Calculated properties

With DFT (PBEsol), we obtain for TaPt (space group P4/nmm, tetragonal) ((100)-plane biaxial strain: +3%, cell clamped out of plane) a lowest optical phonon at the zone centre (negative if imaginary) of 97.87 cm⁻¹.
With r2SCAN meta-GGA, we obtain for VPd2Pt (space group P4/mmm) a lowest optical phonon at the zone centre (negative if imaginary) of 122.1 cm⁻¹.